DFT results

Calculations on AuGe2PdSr in I-4m2, no. 119 with r2SCAN yield a shear modulus of 31.4 GPa, a Young's modulus of 83.7 GPa, a Poisson ratio of 0.33, a density of 8.65 g/cm³, a hydrostatic bulk modulus of 83.6 GPa and a universal anisotropy index of 0.56. Calculations on Ba2Nb5O9 in P4/mmm, no. 123 with r2SCAN yield an electron phonon coupling lambda of 0.21, a three lowest branches share of lambda of 3 %, a superconducting temperature of 0.00 K, a superconducting temperature anisotropic of 1.7 K, a Sommerfeld coefficient with phonon enhancement of 6.6 mJ/(K² mol of formula units) and a states of both spins at Fermi level of 0.15 per eV per atom. With r2SCAN, we obtain for CaCu4Sc2Si4 in Immm, no. 71 a bulk modulus of 112 GPa. With r²SCAN+rVV10, we obtain for F2O2Sn3 in Pnma, no. 62 a field gradient Vzz (O) of 1.54 ×10²¹ V/m², a field gradient's asymmetry (O) of 0.24, a quadrupole coupling size (O) of 0.956 MHz and a highest NQR line (O) of 0.283 MHz. With r2SCAN, we obtain for Ag2GeMgTe4 in I-42m, no. 121 an electronic permittivity by r2SCAN of 10.30. Calculations on WRh4Pt4 in P1 with r2SCAN yield a field gradient Vzz (W) of -2.87 ×10²¹ V/m² and a field gradient's asymmetry (W) of 0.86. Calculations on Fe4Ge6La in I-42m, no. 121 with r2SCAN yield a field gradient Vzz (La) of 11.7 ×10²¹ V/m², a field gradient's asymmetry (La) of 0.16, a quadrupole coupling size (La) of 58.2 MHz, a highest NQR line (La) of 12.4 MHz, a field gradient Vzz (Fe) of -4.54 ×10²¹ V/m² and a field gradient's asymmetry (Fe) of 0.57. Calculations on AlGa2N3 in P3m1, no. 156 (-1% biaxial strain in the (0001) plane) with HSE06 yield a lattice constant a of 3.125 Å, a lattice constant c of 15.42 Å, a density of 5.306 g/cm³, a mean distance to the nearest neighbour of 1.907 Å, a shortest distance from Al to its first shell of neighbours of 1.888 Å and a longest distance from Al to its first shell of neighbours of 1.897 Å. Calculations on As2CoLaPd in P4/nmm, no. 129 with r2SCAN yield a shear modulus of 61.0 GPa, a Young's modulus of 158 GPa, a Poisson ratio of 0.29, a density of 8.44 g/cm³, a hydrostatic bulk modulus of 128 GPa and a universal anisotropy index of 0.15. Calculations on Ag4CaLaSi4 in P4/mmm, no. 123 with r2SCAN yield a resistivity times mean free path along worst axis of 22.2 ×10⁻¹⁶ Ω m². With r²SCAN+rVV10, we obtain for C9H6O in P212121 a distance to the next valence band of 0.00 eV. With PBEsol, we obtain for Ba4GeP in P4/mmm, no. 123 a calculated band gap of 0.00 eV.